{"compound": "orthorhombic Mn2B(013)", "method": "RPBE", "remark": "on (013), next to Mn", "ΔE‡(N2* dissociation, RPBE) [eV]": 0.71, "DFT-RPBE N2 dissociation barrier starting from the gas-phase molecule [eV]": 0.33, "final-state energy E_FS for N2 dissociation (adjacent fragments, RPBE) [eV]": -0.79, "N2 dissociation TS energy (RPBE) [eV]": 0.33}